Formula	Symmetry	System	Method	Remark	Result
tetragonal Y2Pt9Sn	P4/mmm	-	r2SCAN	-	ħω_p (intraband, unscreened) 3.54 eV; lowest bare plasma energy over all polarisations 3.18 eV; lowest plasmon energy 12.94 eV; fraction of incident sunlight absorbed by an opaque specimen 43 %; fraction of daylight transmitted by a 10-nm-thick film 14 %; energy width ΔE of the hyperbolic window 0.00 eV
monoclinic Rh3PdB2	C2/m	-	r2SCAN	-	volume-normalized absorption cross section of a small nanosphere in water (400–700 nm) 19 μm²/μm³; volume-normalized absorption cross section of a small nanosphere in water (700–1350 nm) 4.1 μm²/μm³
trigonal yttrium(III) selenide	P-3m1	-	QSGW	-	computed direct gap E_g,dir 2.614 eV; median photon energy of the optical transitions 5.534 eV
orthorhombic LaScS3	Pnma	negative charge carriers (e⁻)	r2SCAN with spin–orbit coupling	-	maximum S²σ/τ at 300 K 17 ×10¹⁰ W/(m K² s); maximum S²σ/τ at 600 K 36 ×10¹⁰ W/(m K² s); maximum S²σ/τ at 900 K 44 ×10¹⁰ W/(m K² s)
AgMg2InTe4	I-42m	(211) surface	r2SCAN	-	γ_surf 0.43 J/m^2
orthorhombic Cu2Au3Al	Cmmm	-	r2SCAN	-	ρλ along the worst axis 10.1 ×10⁻¹⁶ Ω m²
melt-quenched amorphous SiTiNbOx (Si:Ti:Nb = 61:30:9)	-	-	r2SCAN	a learned potential made the glass	static relative permittivity ε_r 7.022
Sc4In2O9	P-3c1	Mg on Sc's site, site 4d at 1/3 2/3 0.31, in the growth that favours it most	r2SCAN with HSE06 band edges	further charges may be stable	ΔE_f(q = +1) with the Fermi energy at the VBM 2.53 eV; ΔE_f(q = 0) with the Fermi energy at the VBM 1.70 eV; ΔE_f(q = -1) with the Fermi energy at the VBM 2.63 eV
monoclinic La2IrO6	P21/c	-	r2SCAN	-	electric field gradient V_zz at La -10.4 ×10²¹ V/m²; lanthanum electric field gradient (EFG) asymmetry parameter 0.39; unsigned quadrupole coupling constant (QCC) of La 51.6 MHz; highest NQR transition frequency for La 10.9 MHz
orthorhombic ZrMnSi2	Pbam	-	r2SCAN	-	⟨q_Bader⟩(Zr) 1.47 e; ⟨q_Bader⟩(Mn) 0.08 e; ⟨q_Bader⟩(Si) -0.78 e
tetragonal InGa2AlSb4	P-42m	-	r2SCAN	-	lowest q = 0 optical phonon frequency ν_opt (minus sign if imaginary) 48.82 cm-1
HfSiO4	I41/amd	N on O's site next to interstitial H	HSE06	-	net spin moment at charge +2 0 Bohr magnetons; net spin moment at charge 0 0 Bohr magnetons
orthorhombic KAuS	Pnma	-	r2SCAN	doubtful: two programs disagree under PBEsol	average bond length from S to its 2 closest atoms 2.328 Å
trigonal TiWSe2Te2	P3m1	-	LDA	doubtful: it includes the strain energy of another functional's geometry	heat of formation -0.53 eV/atom
orthorhombic Cu3In	Pmmn	-	r2SCAN	-	closest Cu–Cu contact distance 2.54 Å; minimum Cu–In interatomic distance 2.69 Å
triclinic CeHf3O8	P1	absolute temperature 300 K	r2SCAN	-	third-order anharmonic force in classically sampled thermal configurations as a percent of the harmonic force 12; 100 × τ_4ph⁻¹/τ_total⁻¹ for heat-carrying modes 5; tunnelling contribution as a percentage of thermal conductivity 9
monoclinic Y4Mg3Cu2	C2/m	-	r2SCAN	-	heat of formation -0.10 eV/atom
orthorhombic SrCuO2	-	-	r2SCAN	-	avg. Bader vol. (Sr) 16.4 Å3; avg. Bader vol. (Cu) 12.3 Å3; avg. Bader vol. (O) 14.1 Å3
NaTlSnBr6	P-31c	-	r2SCAN+rVV10 shifted to the HSE06 gap	-	n_∞ 1.98; electronic dielectric constant 3.92; n at 589 nm 2.14; Δn(λ → ∞) 0.006; refractive-index anisotropy at 589 nm 0.013; optical absorption edge at 1 μm⁻¹ (direct transitions only) 2.40 eV
monoclinic HgCdAs2P2	Pc	-	r2SCAN+rVV10	-	V/N 24.8 Å³ per atom
monoclinic Mg3Al8	C2/m	-	r2SCAN	-	colour parameter L* 95; CIE a* -1; b* value -1; C* (CIELAB color) 1
monoclinic AgRuF5	C2/c	-	r2SCAN	-	density 4.70 g cm⁻³
hexagonal C6H9N3S3	P63/m	-	r2SCAN+rVV10	-	hole effective mass m_h* in the (001) plane 24 m₀; hole effective mass along c 1.4 m₀
tetragonal Na2MgSiS4	I-42m	-	HSE06	-	V/N 20.3 Å³ per atom
C13H8BrClFNO	P-1	-	r2SCAN+rVV10	-	dE_g/dP -120 meV/GPa; computed change in band gap per unit volumetric strain 1.31 eV; computed a_V (lowest direct gap) 1.24 eV; bulk modulus 11.0 GPa
Au7In2Ga2	C2/m	-	r2SCAN	-	reflectance (λ = 450 nm) 73 %; reflectance (λ = 550 nm) 72 %; reflectance (λ = 633 nm) 73 %; reflectance (λ = 650 nm) 74 %
trigonal Ba3MgSi2O8	P-3	-	r2SCAN	-	root-mean-square displacement of Ba along one axis at 0 K 0.037 Å; root-mean-square displacement of Mg along one axis at 0 K 0.052 Å; root-mean-square displacement of Si along one axis at 0 K 0.041 Å; root-mean-square displacement of O along one axis at 0 K 0.063 Å
orthorhombic CrRhAs2	Pmn21	-	r2SCAN	-	G-modulus 65.8 GPa; Young's modulus E 169 GPa; lateral contraction ratio ν 0.28; density 8.02 g cm⁻³; bulk modulus 131 GPa; A^U 0.24
cubic YbPdSb	F-43m	-	r2SCAN	-	number of electrons in occupied 5d states per Yb atom 1.9; number of electrons in occupied 4f states per Yb atom 13.5; Yb 4f-band center vs. E_F (occupied states) -0.93 eV; number of electrons in occupied 4d states per Pd atom 9.3; Pd 4d-band center vs. E_F (occupied states) -2.97 eV; number of electrons in occupied 5s states per Sb atom 1.4
P21 HfZrO4(001) [ferroelectric hafnia (100)] covered by I4/mmm Ba4As2O(001)	-	-	r2SCAN+rVV10 with HSE06 band edges	-	valence-band edge of Ba4As2O above that of HfZrO4 4.00 eV; conduction-band edge of Ba4As2O above that of HfZrO4 -0.59 eV
monoclinic Ti6In2O (001) surface	C2/m	top layer O, then TiIn	r2SCAN	-	work function Φ 4.37 eV
Sc2Pt4AlSi	Amm2	-	r2SCAN	-	bulk modulus K 176 GPa